First-principles data

Formula  Symmetry  System  Functional  Remark  Result  experiment
RbBrCl2  R-3m  +2% biaxial strain in the (0001) plane, other dimensions held  G0W0+BSE  -  Eb (lowest direct exciton) 2.784 eV; optical gap (lowest bright exciton) 4.448 eV  -
AlAgGeS₄  I-4  -  HSE06+BSE  -  Eb (lowest direct exciton) 0.570 eV; optical gap (lowest bright exciton) 3.194 eV; refractive index at 589 nm including excitonic effects 2.527  -
NaH  P6₃/mmc  -  HSE06+BSE  -  Eb (lowest direct exciton) 0.934 eV; refractive index at 589 nm including excitonic effects 2.115  NaH (Fm-3m): refractive index 1.47 (at 589 nm, 298 K)
C₅H₃ClN₂O₂  P1  at a pressure of 4 GPa  HSE06+BSE  -  Eb (lowest direct exciton) 2.344 eV; optical gap (lowest bright exciton) 2.666 eV  -
CdKFBr₂  P2₁/m  -  HSE06+BSE  -  Eb (lowest direct exciton) 0.882 eV; refractive index at 589 nm including excitonic effects 1.891  -
ZnLuCsF₆  P312  -  HSE06+BSE  doubtful  Eb (lowest direct exciton) 3.221 eV; optical gap (lowest bright exciton) 4.931 eV; refractive index at 589 nm including excitonic effects 1.507  -
BaMoO4  I41/amd  -  HSE06+BSE  -  Eb (lowest direct exciton) 2.078 eV; optical gap (lowest bright exciton) 3.684 eV; refractive index at 589 nm including excitonic effects 1.852  -
HfSrO₃  Cmcm  +3% (001) biaxial strain  HSE06+BSE  -  Eb (lowest direct exciton) 0.467 eV; refractive index at 589 nm including excitonic effects 2.102  -
Mg2SiO4  I-42d  -  HSE06+BSE  -  Eb (lowest direct exciton) 0.738 eV; optical gap (lowest bright exciton) 5.628 eV; refractive index at 589 nm including excitonic effects 1.692  Mg2SiO4 (olivine): refractive index 1.651 (at 589 nm, mean index)
B2 CaO  -  at a pressure of 6 GPa  HSE06+BSE  -  Eb (lowest direct exciton) 0.366 eV; optical gap (lowest bright exciton) 4.428 eV; refractive index at 589 nm including excitonic effects 2.158  CaO (cubic, Fm-3m) at ambient pressure: refractive index 1.8396 (single crystal, at 589 nm, 298 K)
CaBaCO₃F₂  P6₃/mmc  -  HSE06+BSE  -  Eb (lowest direct exciton) 2.224 eV; refractive index at 589 nm including excitonic effects 1.721  -
LaNbO4  I41/a  -  G0W0+BSE  doubtful  Eb (lowest direct exciton) 0.915 eV; optical gap (lowest bright exciton) 5.784 eV; refractive index at 589 nm including excitonic effects 2.102  LaNbO4 (fergusonite, C2/c): refractive index 2.094 (single crystal, middle principal value)
vacancy-ordered double perovskite ZrCs₂Br₆  -  cell parameters taken from Rb₂ZrBr₆  HSE06+BSE  -  Eb (lowest direct exciton) 1.417 eV; optical gap (lowest bright exciton) 2.769 eV  -
thortveitite-type Mg₂As₂O₇  C2/m  uniaxial strain ∥ [010]: +1%  HSE06+BSE  -  Eb (lowest direct exciton) 0.760 eV; optical gap (lowest bright exciton) 4.609 eV; onset of the high-absorption region (α ≥ 10/μm) 4.483 eV; reflectance R at λ = 589 nm 8.651 %; n(589 nm) 1.833  -
γ-N  -  -  HSE06+BSE  -  Eb (lowest direct exciton) 6.074 eV; optical gap (lowest bright exciton) 7.655 eV; refractive index at 589 nm including excitonic effects 1.404  N2 (solid): refractive index 1.22 (at 488 nm, 60 K)
N₃Cl  Cmc2₁  at a pressure of 1 GPa  HSE06+BSE  -  Eb (lowest direct exciton) 3.314 eV; optical gap (lowest bright exciton) 2.345 eV  -
GaLiF₄  Cmmm  -  HSE06+BSE  -  Eb (lowest direct exciton) 1.785 eV; optical gap (lowest bright exciton) 6.704 eV; refractive index at 589 nm including excitonic effects 1.517  -
VMgO₃  Cmcm  -3% (010) biaxial strain  HSE06+BSE  -  Eb (lowest direct exciton) 3.202 eV; optical gap (lowest bright exciton) 2.727 eV  -
Mo₂SSeTe₂  Cm  free-standing 2D crystal, 1L  HSE06+BSE  -  Eb (lowest direct exciton) 0.460 eV; optical gap (lowest bright exciton) 1.432 eV  -